First-principles data

compound, space group, method, result
In₄Mg₄Zn, "I4/mmm, #139", r2SCAN, volume of the conventional unit cell 398.2 Å³; number of formula units Z 2
chalcopyrite silver aluminum sulfide, -, r2SCAN, unit cell volume (Z = 4) 339.7 Å³
Mg2Zn2CdO5, Cm, LDA, cell volume V 247.1 Å³; number of formula units Z 2; volume per atom 12.35 Å³
LiMnN, F-43m, r2SCAN, unit cell volume 119.5 Å³; number of atoms in the cell 12
B₂TiV₂, "Pmc2₁, #26", r2SCAN, volume of the conventional unit cell (Z = 2) 103.9 Å³; volume per atom 10.39 Å³
Mg2RuSi2, C2/m, r2SCAN, volume of the unit cell 163.8 Å³; number of atoms in the cell 10
Mo₂TaW, "Cmm2, #35", PBEsol, cell volume (8 atoms) 127.3 Å³
tantalum monoboride, "Fm3̄m, #225", PET-OMat-S (machine-learned potential), cell volume (8 atoms) 97.18 Å³; volume per atom 12.15 Å³
Na₃Po₂Se₂Ta, "Fmm2, #42", PBEsol, volume of the conventional unit cell 944.6 Å³; number of formula units Z 4; volume per atom 29.52 Å³
stibnite antimony trisulfide, "Pnma, #62", r2SCAN+D4, unit-cell volume (20 atoms) 498.6 Å³
bcc iron, "Im3̄m, #229", vdW-DF3-opt2, unit cell volume 22.10 Å³; number of atoms in the cell 2; volume per atom 11.05 Å³
PbGa2O4, Fd-3m, r2SCAN, conventional cell volume (Z = 8) 714.7 Å³; volume per atom 12.76 Å³
BAs, P63/mmc, PBE, conventional cell volume (Z = 2) 50.26 Å³; volume per atom 12.57 Å³
AgPt₂, "P2₁/m, #11", PBEsol, volume of the unit cell (12 atoms) 185.2 Å³; volume per atom 15.44 Å³
zirconium silicon selenide, "P4/nmm, #129", PET-MAD-S 1.6 (machine-learned potential), volume of the conventional unit cell (Z = 2) 112.6 Å³
Ti5CN4, Immm, r2SCAN, unit cell volume (20 atoms) 192.0 Å³; volume per atom 9.600 Å³
vanadium diarsenide, "I4/mmm, #139", PET-OMat-S (machine-learned potential), unit-cell volume (Z = 2) 93.14 Å³; volume per atom 15.52 Å³
CuIn₃P₂S₂, "P4̄m2, #115", r2SCAN, cell volume V (8 atoms) 187.8 Å³
MoNb₂Ni, "P4/mmm, #123", MACE-MPA-0 (machine-learned potential), cell volume 62.97 Å³; number of formula units Z 1; volume per atom 15.74 Å³
Ga₂Ge₃InLa₃Y₃, "C2, #5", PET-OMat-S (machine-learned potential), volume of the unit cell 633.1 Å³; number of formula units Z 2; volume per atom 26.38 Å³
MoN₃Ti₂, "P3̄m1, #164", WC, volume of the unit cell 57.43 Å³; number of formula units Z 1
MoNi₅Pt₆, "Cmmm, #65", r2SCAN, cell volume 322.3 Å³; number of formula units Z 2
BaS₅Si₂, "Fd3̄m, #227", r2SCAN, volume of the unit cell (128 atoms) 3258 Å³; volume per atom 25.45 Å³
WSnMo2S8, P-6m2, rVV10, unit cell volume (Z = 1) 235.6 Å³; volume per atom 19.63 Å³
AuMn₁₆Rh₁₅Si₁₆, "Cm, #8", r2SCAN, cell volume V 1345 Å³; number of atoms in the cell 96
ZrGeTe, P4/nmm, rev-vdW-DF2, unit cell volume 130.2 Å³; number of formula units Z 2
ClMn₂P, "P3m1, #156", rVV10, conventional cell volume (Z = 1) 83.85 Å³; volume per atom 20.96 Å³
LaP₅Y₄, "Immm, #71", r2SCAN, unit cell volume (Z = 2) 479.1 Å³; volume per atom 23.95 Å³
GeSi, "Cm, #8", LDA, volume of the conventional unit cell 350.9 Å³; number of formula units Z 8
KN₂Ta, "Fd3̄m, #227", PBEsol, unit cell volume (32 atoms) 691.5 Å³; volume per atom 21.61 Å³
Ac₂K₃O₁₂Ta₃, "R3, #146", HSE06, "unit-cell volume (hexagonal axes, 60 atoms) 896.4 Å³"
Al3NPAs, P3m1, r2SCAN+D4, unit cell volume (12 atoms) 209.2 Å³; volume per atom 17.43 Å³